Computed values

According to DFT (r2SCAN), Bi$_{2}$Ir$_{2}$O$_{7}$ pyrochlore has a unit cell volume (88 atoms) of 1112 Å³.

According to r2SCAN+rVV10, Cs$_{3}$K$_{3}$GeI$_{8}$ in R$\bar{3}$m, No. 166 has a cell volume (hexagonal axes, Z = 3) of 2264 Å³ and a volume per atom of 50.30 Å³.

At the DFT-PBEsol level, Ba$_{2}$CdUO$_{6}$ in Fm$\bar{3}$m, No. 225 shows a unit cell volume (40 atoms) of 635.7 Å³ and a volume per atom of 15.89 Å³.

At the MACE-MPA-0 (machine-learned potential) level, HfZnCuAl in F-43m shows a cell volume (16 atoms) of 242.8 Å³.

At the r2SCAN+rVV10 level, TiBi$_{4}$ in Ibam, No. 72 shows a cell volume V of 570.2 Å³ and a number of formula units Z of 4.

At the EAM (force field) level, WMo in Fd-3m shows a volume of the conventional unit cell of 253.9 Å³ and a number of atoms in the cell of 16.

At the DFT (LDA) level, W2SSe3 in P3m1 shows a unit cell volume of 113.0 Å³, a number of formula units Z of 1 and a volume per atom of 18.84 Å³.

At the r2SCAN+rVV10 level, ordered RbAuTe$_{0.5}$Se$_{0.5}$ in Amm2, No. 38 shows a unit cell volume of 408.6 Å³ and a number of atoms in the cell of 12.

At the r2SCAN+rVV10 level, Y$_{3}$C$_{2}$ in P$\bar{3}$m1, No. 164 shows a unit-cell volume of 105.0 Å³ and a number of atoms in the cell of 5.

At the SevenNet-l3i5+D3(BJ) (machine-learned potential) level, LaAuS$_{3}$ in P2$_{1}$/m, No. 11 shows a unit-cell volume (10 atoms) of 242.6 Å³.

At the DFT-PBEsol level, Ca$_{2}$P$_{2}$O$_{7}$ in C2/m, No. 12 shows a volume of the conventional unit cell of 286.2 Å³ and a number of formula units Z of 2.

According to MS-B86bl, RbSrSbCl6 in P312 has a unit cell volume (9 atoms) of 356.8 Å³ and a volume per atom of 39.64 Å³.

According to r2SCAN+rVV10, C14H26CuO20S2 in P-1 has a unit cell volume (Z = 1) of 572.0 Å³ and a volume per atom of 9.080 Å³.

According to SG4, BaPdIn in P-6m2 has a conventional cell volume (3 atoms) of 86.82 Å³.

At the DFT-PBEsol level, Mn$_{2}$RuC$_{6}$As$_{6}$ in P$\bar{3}$1m, No. 162 shows a cell volume V of 301.0 Å³ and a number of formula units Z of 1.

According to DFT (r2SCAN), Li7Pd6Pb5 in P-62m has a cell volume V (18 atoms) of 326.5 Å³.

According to DFT-PBEsol, Sn$_{4}$S$_{5}$Se$_{3}$ in Cm, No. 8 has a conventional cell volume of 584.9 Å³ and a number of formula units Z of 2.

According to DFT-PBE, LaCo$_{2}$Ga in Pmma, No. 51 has a unit cell volume (8 atoms) of 143.8 Å³ and a volume per atom of 17.98 Å³.

At the DFT-PBEsol level, Mg2YCSb in P4/mmm shows a volume of the conventional unit cell of 95.90 Å³ and a number of formula units Z of 1.

At the r2SCAN+rVV10 level, C19H17NS2 in P-1 shows a unit cell volume (78 atoms) of 779.2 Å³.

According to PET-MAD-S 1.6 (machine-learned potential), CdZn$_{5}$STe$_{5}$ in P3m1, No. 156 has a cell volume of 336.2 Å³ and a number of formula units Z of 1.

According to DFT-PBEsol, GeSiO4 in Pc has a unit cell volume (12 atoms) of 184.0 Å³.

According to r2SCAN+rVV10, CsAuBi in Imma, No. 74 has a volume of the unit cell (12 atoms) of 435.1 Å³.

At the LAK level, VCuCd$_{2}$ in P4/mmm, No. 123 shows a unit cell volume of 73.99 Å³, a number of formula units Z of 1 and a volume per atom of 18.50 Å³.